* Ba2AgPO6 (space group I4/m): N12 cell volume 261.6 Å³, number of atoms in the cell 20
* 6H-SiC: r2SCAN cell volume 123.9 Å³, number of atoms in the cell 12
* CoNi4Ag3 (space group P4mm): PBEsol cell volume (Z = 1) 102.2 Å³
* trigonal Ag2 Br3 Cu1 (space group P-3m1, trigonal): PBEsol cell volume 128.1 Å³, number of atoms in the cell 6, volume per atom 21.35 Å³
* monoclinic In1 O6 Sr2 Ta1 (space group C2/m, monoclinic): PET-OMAD-S (machine-learned potential) cell volume 266.6 Å³, number of atoms in the cell 20
* LaMnNi2 (space group R-3m): r2SCAN cell volume (hexagonal axes, Z = 3) 221.3 Å³, volume per atom 18.44 Å³
* double perovskite La2MgTiO6: r2SCANh cell volume (Z = 2) 242.8 Å³
* orthorhombic C1 Si1 Sn1 Ti1 (space group Pmm2, orthorhombic): PBEsol cell volume 67.81 Å³, number of atoms in the cell 4, volume per atom 16.95 Å³
* Pt2Ag5Au5 (space group Pmmm): PBEsol cell volume 197.7 Å³, number of formula units Z 1
* monoclinic Ag1 Br1 Sb2 Se3 (space group P2_1/m, monoclinic): r2SCAN cell volume (14 atoms) 406.4 Å³
* monoclinic Lu2 Ni1 O4 (space group P2_1/c, monoclinic): r2SCAN+U cell volume 329.8 Å³, number of formula units Z 4
* CsRbTeSe (space group P3m1): MS1 cell volume 193.7 Å³, number of formula units Z 1